* WIrCo<sub>2</sub>, (010)-oriented slab, film thickness ca. 9 Å, Miller–Bravais indices {10-10} in the hexagonal parent, Rh substitution at the outermost Ir positions: PBEsol+DMFT Sommerfeld constant 19.796 mJ/(mol K²)
* MnB (I4<sub>1</sub>/amd): PBEsol+DMFT Sommerfeld constant 33.44 mJ/(mol K²) [experiment: MnB (Pnma): Sommerfeld coefficient 5.48 mJ/(mol K²)]
* SrNiGeN (P4/nmm): PBEsol+DMFT Sommerfeld constant 4.032 mJ/(mol K²)
* TaV<sub>2</sub>N (C2/m), (001) surface plane, slab thickness = 8.4 Å: PBEsol+DMFT Sommerfeld constant 22.912 mJ/(mol K²)
* Ta<sub>2</sub>Cr<sub>3</sub>Fe (R-3m): PBEsol+DMFT Sommerfeld constant 30.654 mJ/(mol K²)
* Co4Pt2Cu (R-3m): PBEsol+DMFT Sommerfeld constant 147.14 mJ/(mol K²)
* Y2Co5As2 (P4/mmm), on the lattice of Y2Co5P2: PBEsol+DMFT Sommerfeld constant 23.868 mJ/(mol K²)
* CrPd<sub>2</sub>O<sub>6</sub> (C2/m), 2D slab, number of layers: 1: PBEsol+DMFT Sommerfeld constant 80.010 mJ/(mol K²)
* Co<sub>4</sub>Cu<sub>5</sub> (I4/mmm): PBEsol+DMFT Sommerfeld constant 172.08 mJ/(mol K²)
* L10 NiPd (P4/mmm): PBEsol+DMFT Sommerfeld constant 137.50 mJ/(mol K²)
* Sc4RuCo (P4/mmm): PBEsol+DMFT Sommerfeld constant 17.286 mJ/(mol K²)
* Ti3N2 (R-3c): PBEsol+DMFT Sommerfeld constant 5.295 mJ/(mol K²)
* Sn<sub>2</sub>V<sub>2</sub>STe<sub>7</sub> (P3m1): PBEsol+DMFT Sommerfeld constant 44.72 mJ/(mol K²)
* IrCo<sub>2</sub>PtAl<sub>4</sub> (R-3m): PBEsol+DMFT Sommerfeld constant 30.944 mJ/(mol K²)
* NbRu<sub>4</sub>Al<sub>3</sub> (P4/mmm): PBEsol+DMFT Sommerfeld constant 10.632 mJ/(mol K²)
* Nb<sub>3</sub>Rh (Fm-3m): PBEsol+DMFT Sommerfeld constant 7.492 mJ/(mol K²)
* Co5Al4Ge (P4/mmm): PBEsol+DMFT Sommerfeld constant 25.08 mJ/(mol K²)
* TbTi2Ga4 (I4/mmm), (101) surface, 12.6 Å film: PBEsol+DMFT Sommerfeld constant 18.312 mJ/(mol K²)
* SrCoRh<sub>4</sub>P<sub>2</sub> (Immm): PBEsol+DMFT Sommerfeld constant 15.056 mJ/(mol K²)
* Co<sub>3</sub>Ni<sub>4</sub> (I4/mmm): PBEsol+DMFT Sommerfeld constant 135.87 mJ/(mol K²)
* TbNiAl2 (Cmcm): PBEsol+DMFT Sommerfeld constant 5.576 mJ/(mol K²)
* WCo<sub>2</sub>Ga (P4/mmm): PBEsol+DMFT Sommerfeld constant 6.348 mJ/(mol K²)
* α-Sr<sub>2</sub>VO<sub>4</sub>, under biaxial strain of -1.5% in the (001) plane: PBEsol+DMFT Sommerfeld constant 29.302 mJ/(mol K²)
* TiTa<sub>2</sub>Si<sub>5</sub>Ge (C2): PBEsol+DMFT Sommerfeld constant 5.202 mJ/(mol K²)